BaMnUO<sub>6</sub> [P312, #149] was studied in HSE06 hybrid DFT, where its computed band gap equals 3.57 eV.
Within r2SCAN with HSE06's shift, amorphous In<sub>0.18</sub>Ag<sub>0.14</sub>Te<sub>0.68</sub> (remark: a learned potential made the glass; this method failed a lab check: Tauc gap, between like materials) is found to have a computed Tauc gap of 0.568 eV.
Au<sub>2</sub>SiTe<sub>4</sub> [I-42m, #121] was studied in r2SCAN+rVV10, where its mean interband ε″ (800–2500 nm) equals 18.
WNb<sub>3</sub>SSe<sub>7</sub> [P3m1, #156] was studied in HSE06+D3(BJ) (remark: doubtful: it includes the strain energy of another functional's geometry), where its ΔE<sub>f</sub> equals -0.89 eV/atom.